Calculated properties

According to r²SCAN, orthorhombic Cu3TaTe2S2 (#35) (at a temperature of 300 K) has a cubic-to-harmonic force ratio in percent at classical thermal displacements of 19, a 4ph percentage of the scattering rate of heat-carrying modes of 10 and a percentage of κ_lat carried by phonon coherences of 1.
At the r2SCAN+SOC level, valence-band holes in tetragonal Tl2CdGeTe4 (#121) (remark: The undoped crystal's own electrons and holes change the coefficient by 10 μV/K or more up to 10¹⁹ per cm³ at 600 K and up to 10¹⁹ at 900 K, and the second set's often at heavier doping and lower temperature too. Those values, of which some even have their sign reversed, hang on the gap, and on giving electrons and holes the same relaxation time. r2SCAN usually makes a gap too narrow. HSE06 gives these bands a gap of 0.59 eV) shows a S (600 K, doping 1e+18 cm⁻³) of 74 μV K⁻¹, a S (600 K, doping 1e+19 cm⁻³) of 303 μV K⁻¹, a S (600 K, doping 1e+20 cm⁻³) of 140 μV K⁻¹ and a S (600 K, doping 1e+21 cm⁻³) of 66 μV K⁻¹.
At the r²SCAN level, SnNb3(PO4)6 (R3) shows an elastic tensor component C11 of 135 GPa, an elastic tensor component C12 of 35.8 GPa, an elastic tensor component C13 of 51.5 GPa, an elastic tensor component C33 of 67.1 GPa, an elastic tensor component C44 of 42.3 GPa and an elastic tensor component C14 of -8.3 GPa.
At the r²SCAN level, hexagonal Zr4InSiC2 (#187) shows an interband ε2 at 0.5 eV of 41, an interband ε2 at 0.75 eV of 29, an interband ε2 at 1 eV of 33, an interband ε2 at 1.25 eV of 26, an interband ε2 at 1.5 eV of 22 and an interband ε2 at 2 eV of 17.
According to r2SCAN+SOC, holes in Cs2BeF4 (Pnma) (remark: The holes are so heavy that they may hop rather than move in bands, which the calculation assumes) has a S (900 K, doping 1e+18 cm⁻³) of 879 μV K⁻¹, a S (900 K, doping 1e+19 cm⁻³) of 681 μV K⁻¹, a S (900 K, doping 1e+20 cm⁻³) of 482 μV K⁻¹ and a S (900 K, doping 1e+21 cm⁻³) of 284 μV K⁻¹.
At the Boltzmann equation in r2SCAN+rVV10 level, monoclinic HgCd2Se3 (#9) shows a highest-to-lowest directional ratio of lattice thermal conductivity κl at room temperature obtained by solving the BTE with r2SCAN force constants of 1.21, a minimum over directions of the lattice thermal conductivity κl at room temperature from r2SCAN Boltzmann transport of 0.67 W m⁻¹ K⁻¹, an average phonon linewidth-to-frequency ratio at room temperature from the Boltzmann transport equation with r2SCAN of 4.30 % and a directionally averaged lattice thermal conductivity κL at room temperature from the r2SCAN phonon BTE of 0.75 W m⁻¹ K⁻¹.
At the r²SCAN level, tetragonal Ni2IrInB (#123) shows a bulk modulus B0 of 197 GPa.
At the r2SCAN shifted to the HSE06 gap level, tetragonal Cs4K2CuSi2O8 (#136) shows a refractive index in the long-wavelength limit of 1.66, an ε_inf of 2.74, a refractive index n (λ = 589 nm) of 1.68, a long-wavelength birefringence of 0.018, an optical anisotropy Δn (589 nm) of 0.022 and an Abbe number Vd of 45.
According to rev-vdW-DF2, a neutral phosphorus monovacancy (V_P) (site 2 of 3) in orthorhombic In7NP6 (#44) (calculated in a cell of 28 atoms) has a calculated ε(lowest unoccupied) − ε(highest occupied) of 0.000 eV.
According to r²SCAN, orthorhombic Ti3Ru (#71) has a shear modulus μ of 81.1 GPa, a modulus of elasticity of 207 GPa, a Poisson's ratio ν of 0.28, a calculated density of 6.48 g/cm³, a bulk modulus B of 156 GPa and an A^U of 0.16.
At the r²SCAN level, orthorhombic Mg6Ni2Ag (#71) shows a plasma frequency of 4.58 eV, a root-mean-square Fermi velocity of 6.05 ×10⁵ m/s, a ρ0 × λ of 15.2 ×10⁻¹⁶ Ω m², a smallest principal plasma frequency of 4.22 eV, a maximum plasma frequency of 5.05 eV and a product of bulk resistivity and mean free path (ρ0λ) along the optimal axis of 13.3 ×10⁻¹⁶ Ω m².
At the r²SCAN level, a film of PdSb on 4H-SiC(0001) shows an interface energy of 1.39 J/m^2.
At the r2SCAN+U level, monoclinic KFeAsF6 (#5) shows an E above hull of 119 meV/atom and a calculated density of 3.18 g/cm³.
According to DFT (r2SCAN), Sr2BiFeO6 (C2/m) has an Eg (r2SCAN starting point of G0W0) of 0.53 eV.
At the r²SCAN level, Lu2Zn17 (R-3m) shows a real part of the dielectric constant at a wavelength of 633 nm of -2.0 and an imaginary permittivity ε″ at 633 nm of 29.
At the HSEsol level, monoclinic AlAsTe3 (#12) shows a calculated minimum direct band gap of 0.70 eV, a calculated SOC-corrected band gap of 0.45 eV, a calculated density of 5.84 g/cm³ and a ΔE vs. competing phases of 24 meV/atom.